Cs₂YbBrCl₃ in I4mm, #107 by r2SCAN+rVV10 -> E above hull 10 meV/atom, E_coh per atom 3.76 eV/atom, ρ 4.16 g/cc, ΔEf with SOC -2.430 eV/atom
KNbOBr₂Cl₂ in C2, #5 by r2SCAN+rVV10 -> E above hull 1 meV/atom, E_coh per atom 4.21 eV/atom, ρ 3.52 g/cc
Pb5SnSe6 in C2/m by r2SCAN+rVV10 -> E above hull 10 meV/atom, E_coh per atom 3.56 eV/atom, ρ 7.88 g/cc, ΔEf with SOC -0.541 eV/atom
YTeF in P4/nmm, #129 by r²SCAN -> E above hull 98 meV/atom, E_coh per atom 5.26 eV/atom, ρ 5.64 g/cc, ΔEf with SOC -2.834 eV/atom